r2SCAN meta-GGA predicts that Nb5Si3B (P6_3/mcm, No. 193) has a temperature coefficient of resistivity at 300 K of 0.40 % per K, an electrical resistivity at 77 K of 4.2 μΩ cm, a resistivity of a 8 nm nanowire along the most favorable of the three axes at 300 K of 50 μΩ cm, a current-weighted average electron MFP ⟨ℓ⟩ at 300 K of 4.5 nm, a Drude relaxation time at 300 K of 9.8 fs and an electron thermal conductivity k_e at 300 K (WF law) of 19 W m-1 K-1.
r2SCAN meta-GGA gives K3NaTh2O6 (C2/c) an O 2p orbital occupancy per atom of 4.9 and a normalized first moment of the occupied O 2p projected density of states about the VBM of -1.10 eV.
r2SCAN+rVV10 with HSE06 band edges predicts that monolayer SnS2 on Cu(111) (remark: the sheet didn't stay whole; this method failed a lab check: a barrier's change between two contacts, against spectra) has an electron injection barrier of 0.212 eV and a hole injection barrier of 2.25 eV.
HSE06 hybrid DFT gives AlSb3O6 (Cmc2_1, No. 36) a calculated E_g (direct) of 4.18 eV and a calculated E_g (with SOC) of 4.09 eV.
DFT-LDA gives Na4SeS (P4/mmm, No. 123) a mean atomic volume of 23.1 Å3/atom.
r2SCAN+U predicts that FeIn3Ti2O10 (P2_1, No. 4) has an effective mass of electrons along the ab-plane normal of 0.34 m_0, an effective mass of electrons along the crystallographic b axis of 0.44 m_0 and an effective electron mass in the a direction of 0.47 m_0.
r2SCAN with HSE06 band edges gives Cl on O's site in Ba2WO3F4 (Cc) (site 4a at 0.06 0.41 0.18) an emission bandwidth at 300 K for hole capture by a center of charge 0 of 0.74 eV.
TASK gives Sm2MgS4 (Fd-3m, No. 227) (remark: 4f levels left out) a TASK-calculated energy separation between the lowest direct gap and the fundamental gap of 0.00 eV.
r2SCAN meta-GGA gives Ba3Mg3In8 (Immm, No. 71) a DOS at the Fermi level of 0.30 per eV per atom.
r2SCAN meta-GGA gives AgPuS2 (P2_1/m, No. 11) a valence-band separation E_v1 − E_v2 within the VBM spin channel of 0.04 eV.
DFT (PBEsol) gives Mn4FePtNi4 (P4mm, No. 99) (ε_biax = +1.6% in the (001) plane) a mean atomic volume of 12.1 Å3/atom.
DFT (PBEsol) predicts that ZnSnSb2 (R3m) (remark: without LO-TO splitting) has a highest-frequency Γ mode without LO–TO splitting of 206 cm-1.
r2SCAN meta-GGA gives SrMg6Si2 (P4/mmm, No. 123) an unscreened Drude plasma frequency ħω_p of 4.73 eV, a smallest principal value of unscreened ħω_p of 4.50 eV, a lowest plasmon energy of 12.19 eV, a plasmonic quality factor −ε_1/ε_2 at 633 nm of 0.13, a percentage of solar radiation absorbed by an opaque slab of 36 % and a daylight transmission at 10 nm thickness of 16 %.
r2SCAN+rVV10 gives V2O5 (C2/m, No. 12) (for T = 300 K) a single-grain lattice thermal conductivity κ_l (a axis, 100 nm grain) of 4.3 W m-1 K-1, a lattice thermal conductivity κ_L of an individual 100 nm crystallite along the b axis of 8.1 W m-1 K-1 and a lattice thermal conductivity along the c axis within a single 100 nm grain of 3.1 W m-1 K-1.
r2SCAN meta-GGA predicts that NaLiSi2O5·2H2O (C2/c, No. 15) has a density-of-states mass of conduction electrons of 0.52 m_0, an effective conduction band density of states (300 K) of 9.4e+18 cm⁻³, an energy difference between the first and second conduction bands of 2.25 eV, a hole eff. mass of 4.5 m_0, a density of states effective mass of holes of 5.1 m_0 and a hole effective density of states (Nv) at 300 K of 2.9e+20 cm⁻³.
r2SCAN meta-GGA predicts that Sr2CmNbO6 (P2_1/c, No. 14) has a hole mass along the b-axis of 5.6 m_0, an effective mass of holes at 15° to the bc-plane normal of 9.7 m_0 and a valence-band hole effective mass at an angle of 15° to c of 47 m_0.
r2SCAN+rVV10 gives SrRhBi (P2_1/c, No. 14) an imaginary dielectric function ε_2 (interband only) at 3 eV of 9.3 and an imaginary dielectric function ε_2 (interband only) at 5 eV of 6.6.
r2SCAN meta-GGA gives CaMg11Ag (C2/m, No. 12) an unscreened Drude plasma frequency ħω_p of 5.22 eV, a smallest principal value of unscreened ħω_p of 5.05 eV, a lowest plasmon energy of 10.28 eV, a plasmonic quality factor −ε_1/ε_2 at 633 nm of 1.6, a percentage of solar radiation absorbed by an opaque slab of 17 % and a daylight transmission at 10 nm thickness of 25 %.
r2SCAN meta-GGA predicts that C15 CaIr2 (Fd-3m, No. 227) has a ΔE_f of -0.52 eV per atom.
r2SCAN meta-GGA predicts that BaSrGa2Al2 (P4mm, No. 99) has a rigidity modulus of 26.4 GPa, an E-modulus of 62.8 GPa, a Poisson's ratio σ of 0.19, a volumetric mass density of 4.37 g/cm³, a K of 31.7 GPa and a universal anisotropy factor A_U of 0.88.
r2SCAN meta-GGA predicts that K2BeH4 (Pnma, No. 62) has an effective mass of electrons along the crystallographic b axis of 0.63 m_0, an effective electron mass in the a direction of 0.63 m_0 and an electron m* (∥ c) of 2.0 m_0.
r2SCAN+D3(BJ) predicts that SO3 (P21/c) (+2% biaxial strain in the (010) plane) has a lowest zone-centre optic mode frequency (negative when imaginary) of 41.80 cm-1.
r2SCAN meta-GGA predicts that LaPuZn2Sb2O2 (P4mm, No. 99) has an average QTAIM atomic volume of La of 20.3 Å^3, an average QTAIM atomic volume of Pu of 20.6 Å^3, an average QTAIM atomic volume of Zn of 15.8 Å^3, an average QTAIM atomic volume of Sb of 34.3 Å^3 and an average QTAIM atomic volume of O of 13.3 Å^3.
Boltzmann equation in r2SCAN predicts that Cu4CdZnO8 (F-43m, No. 216) has a proportion of κ_L due to wave-like phonon tunnelling at 300 K (Boltzmann equation, r2SCAN) of 3.96 % and a mean relative phonon linewidth at 300 K (BTE, r2SCAN) of 1.08 %.